First-principles data

Task: estimate the r2SCAN result for lithium niobium oxide (Li3NbO4) (No. 31).
Answer: rms displacement along one axis at 298 K (Li) 0.111 Å, rms displacement along one axis at 298 K (Nb) 0.081 Å and rms displacement along one axis at 298 K (O) 0.095 Å

Q: What does r2SCAN+rVV10 shifted to the HSE06 gap give for thallium gallium iodide (TlGa3I4) (No. 65)?
A: The refractive index at 589 nm (along a) is 3.15, the refractive index at 589 nm (along b) is 3.15 and the refractive index at 589 nm (along c) is 3.14.

In experiments on CuInSe2 (I-42d), the density is 5.74 g/cm³ (chalcopyrite) and the cohesive energy is 3.239 eV per atom (heat of atomization).
Q: What does r2SCAN+rVV10 give for chalcopyrite CuInSe2 (I-42d)?
A: The density is 5.77 g/cm³, the cohesive energy is 3.58 eV/atom and the states at Fermi level is 0.002 per eV per atom.

Task: estimate the r2SCAN result for potassium calcium vanadium oxide (K3CaV2O8) (No. 12).
Answer: electrons per atom (filled shells, K 3p) 6.0, band centre from the valence band top (filled shells, K 3p) -11.27 eV, electrons per atom (filled shells, V 3d) 3.0, band centre from the valence band top (filled shells, V 3d) -2.68 eV, electrons per atom (filled shells, O 2p) 4.9 and band centre from the valence band top (filled shells, O 2p) -1.62 eV